DFT results

Formula; Symmetry; Functional; Cell volume [Å³]; Number of atoms in the cell; Volume per atom [Å³]
Au3Pt; P4/mmm, No. 123; EAM (force field); 66.09; 4; 16.52